Calculated properties

Formula & Space group & Method & Result \\
\hline
TlCuFeBr5 & C2/c & r²SCAN+U+rVV10 & E$_{VBM}$ − E$_{VBM}$(opposite spin) 0.07 eV; fully spin-polarised energy range at the bottom of the conduction band 3.43 eV \\
Ca$_6$Pd$_3$PtO$_{12}$ & P$\bar{1}$ & r²SCAN & magnetization M 0.0 μ_B/atom \\